Computed values

1. Na₂LiAg₂AuC₆ [#5]: PET-OMat-S+D3(BJ) (machine-learned potential) volume of the conventional unit cell 457.7 Å³, number of formula units Z 2